Calculated properties

Task: estimate the r²SCAN + SOC result for Tl2HgSnI4 (C2/m).
Answer: valence-band spin splitting 0.00 meV, α (VB spin splitting) 0.00 eV Å, energy separation of the spin-split conduction bands 0.00 meV and conduction band spin splitting parameter αc 0.00 eV Å

Task: estimate the DFT (r2SCAN) result for K2MgRuH6 (P-3m1).
Answer: me* 0.96 m_e

Task: estimate the DFT (r2SCAN) result for Ta2Ru3Zn (P4/mmm).
Answer: N(EF) with SOC 0.28 per eV per atom and cohesive energy per atom with spin-orbit coupling (SOC) 6.27 eV/atom

Q: What does r²SCAN+U give for FePO4 (Cmcm) (at 600 K)?
A: The median mean free path of heat-carrying phonons is 13 nm, the median heat-carrier speed is 3.9 km/s and the median relaxation time of heat-carrying phonons is 2.9 ps.

Task: estimate the r²SCAN+rVV10 result for P-4m2 Ga2AsP(100) [zincblende (110)] on F-43m BeS(110).
Answer: work of separation 0.29 J m-2, shortest distance across the interface 2.20 Å and dipole potential step across the interface 0.15 eV

Q: What does DFT (r2SCAN) give for LaCuGa (P-6m2)?
A: The real permittivity ε′ at 633 nm is -4.7 and the imaginary relative permittivity (2nk) at 633 nm is 14.

Q: What does r²SCAN+rVV10 give for Na2U3Po6 (C2/m)?
A: The degree of transport spin polarisation is 100 %.

Task: estimate the r²SCAN+U result for Mn2ZrSnO6 (R3) (at 300 K).
Answer: frequency at which the normalised accumulated lattice thermal conductivity for 100 nm crystallites reaches 50% 90 1/cm and frequency at which the normalised accumulated lattice thermal conductivity for 100 nm crystallites reaches 90% 237 1/cm

Task: estimate the r²SCAN-L result for Zn2CuGaSe4 (Amm2).
Answer: calculated E_gap 0.00 eV

Task: estimate the DFT (PBEsol) result for a neutral Mg vacancy in MgPbSnS3 (P3m1) (24-atom cell, from the pure elements).
Answer: formation energy 2.54 eV

Q: What does r²SCAN+rVV10 give for Sn2TiTe6 (R-3)?
A: The DOS within ~0.2 eV of EF is 0.678 states/eV per atom.

Q: What does r²SCAN+U give for K4MnMo4O15 (P-3)?
A: The C11 is 81.1 GPa, the C12 is 36.3 GPa, the C13 is 25.0 GPa, the C33 is 51.7 GPa, the C44 is 15.6 GPa and the C14 is -1.5 GPa.

Q: What does DFT (r2SCAN) give for Sr4AgO4(O2) (C2/c)?
A: The maximum local magnetic moment is 0.35 μ_B, the Js is 0.00 T and the energetic preference for ferromagnetism over the lowest-lying alternative ordering is -7 meV per magnetic atom.

Q: What does DFT (r2SCAN) give for Ba6NiAu2 (Pnnm)?
A: The plasma frequency is 1.70 eV, the root-mean-square Fermi velocity is 2.85 ×10⁵ m/s, the bulk resistivity × electron mean free path is 52.2 ×10⁻¹⁶ Ω m², the min. plasma freq. is 1.59 eV, the maximum plasma frequency is 1.83 eV and the figure of merit ρλ along the optimal transport axis is 46.0 ×10⁻¹⁶ Ω m².

Q: What does DFT (r2SCAN) give for TiCr2AlC2 (P63/mmc)?
A: The magnetic moment per atom is 0.00 Bohr magnetons per atom.

Q: What does r²SCAN+rVV10 give for amorphous Si74H26 at 2.096 g/cm³ (remark: a learned potential made the glass; this method failed its lab check; its conductivities tend to be low)?
A: The harmonic (Allen-Feldman) thermal conductivity at 100 K is 0.345 W/(m·K), the harmonic (Allen-Feldman) thermal conductivity at 150 K is 0.441 W/(m·K), the harmonic (Allen-Feldman) thermal conductivity at 200 K is 0.498 W/(m·K), the harmonic (Allen-Feldman) thermal conductivity at 250 K is 0.533 W/(m·K), the harmonic (Allen-Feldman) thermal conductivity at 400 K is 0.582 W/(m·K) and the harmonic (Allen-Feldman) thermal conductivity at 500 K is 0.595 W/(m·K).